| Crystal | Symmetry | System | experiment | Theory | Result |
|---|---|---|---|---|---|
| Gd6Co2Al | No. 71 | - | - | r2SCAN | average partial charge on gadolinium by Bader partitioning 0.87 e; average partial charge on cobalt by Bader partitioning -1.67 e; average partial charge on aluminum by Bader partitioning -1.86 e |
| WC-type MoC | - | +0.75% biaxial strain in the (0001) plane | - | mBEEF | DOS within ~0.2 eV of E_F 0.202 states/eV per atom; mean carrier speed at the Fermi energy 5.870 10⁵ m/s; strain-induced change in total energy 2.700 meV per atom; mean in-plane stress σ_∥ (positive = tensile) 5.760 GPa |
| Sc6Ga5Al | Immm | - | - | r2SCAN | Sc 3d projected DOS at the Fermi level (states/eV per Sc atom) 0.57; Ga 4s projected DOS at the Fermi level (states/eV per Ga atom) 0.036; Ga 4p projected DOS at the Fermi level (states/eV per Ga atom) 0.12; Al 3p projected DOS at the Fermi level (states/eV per Al atom) 0.12 |
| Sc9W4O26 | C2/m | - | - | r2SCAN+U | bulk modulus 172 GPa |
| RbTaOBr2Cl2 | C2 | - | - | r2SCAN+rVV10 | Rb 4p PDOS per atom integrated over occupied states 6.0; barycentre of the filled part of the Rb 4p band referenced to the valence band edge E_v -9.14 eV; Ta 5d PDOS per atom integrated over occupied states 2.7; barycentre of the filled part of the Ta 5d band referenced to the valence band edge E_v -3.32 eV; O 2p PDOS per atom integrated over occupied states 4.8; barycentre of the filled part of the O 2p band referenced to the valence band edge E_v -3.08 eV |
| In2GeS4 | Pnma | (001) surface, ending in S over S, from the bulk band edges | - | r2SCAN | surface electron affinity χ 4.97 eV |
| BeAlSiO4(OH) | P21/c | - | bulk modulus 159 GPa (euclase, single crystal, isothermal, pressure derivative assumed 4, static compression) | r2SCAN+D4 | bulk modulus 159 GPa |
| CrMo2Te6 | C2/m | - | - | r2SCAN+rVV10 | max. atomic-sphere spin moment m_s 2.95 μ_B |